First-principles data

HSE06 run on Ag2In (R3m) finished: unit cell volume (hexagonal axes) = 177.9 Å³, number of formula units Z = 3, volume per atom = 19.77 Å³
PET-MAD-S 1.6 (machine-learned potential) run on SbAl4BAs6 (P3m1) finished: unit cell volume = 274.3 Å³, number of atoms in the cell = 12, volume per atom = 22.86 Å³